## Ni₂O₄Zn (space group #88)
DFT-r2SCAN results
net moment: 2.00 μB/formula unit

## As₄Cs₂FeTc₃ (space group #129)
DFT-r2SCAN results
total magnetic moment per formula unit: 0.00 μ_B

## AuK₃Sn₄ (space group #59)
DFT-r2SCAN results
magnetic moment: 0.00 μB/formula unit

## Al₃CaFe₂ (space group #123)
DFT-HSE06 results
remark: another spin order may be lower
magnetic moment: 5.11 μB per formula unit

## aluminum orthoborate (space group #119)
DFT-PBE results
magnetic moment per formula unit: 0.00 μB

## BaSrNiWO6 (space group F-43m)
DFT-PBEsol results
remark: other calculations of this phase find no net moment
magnetic moment per formula unit: 2.0 μB

## BiMgZr (space group #129)
r2SCAN+rVV10 results
total magnetic moment per formula unit: 0.00 μ_B

## Sc15RuGe32 (space group Cm)
DFT-r2SCAN results
total spin moment: 0.00 μB/formula unit

## BiCaY (space group #139)
r2SCAN+rVV10 results
total magnetic moment: 0.67 μB per formula unit

## C₆Cs₂FeLiN₆ (space group #225)
HSE12 results
total magnetic moment: 1.00 μB/formula unit

## Ac₄LaPt₄ (space group #12)
DFT-r2SCAN results
magnetic moment: 0.00 μB/formula unit

## O₃Tl₂V (space group #36)
r2SCAN+U results
remark: the magnetic order is undecided
total magnetic moment per formula unit: 0.50 μB